La₄N₂S₃ (C2/c, monoclinic) by r2SCAN shifted to the HSE06 gap -> static refractive index n(0) 2.48, ε_inf 6.13, index of refraction at 589 nm 2.64, long-wavelength birefringence 0.068, birefringence Δn at 589 nm 0.087, threshold energy for direct absorption of 1 per micrometer 2.70 eV
Bi2TiO5 (Pnma) by r2SCAN shifted to the HSE06 gap + SOC -> static refractive index n(0) 2.32, ε_inf 5.37, index of refraction at 589 nm 2.42, long-wavelength birefringence 0.077, birefringence Δn at 589 nm 0.100, V_d 17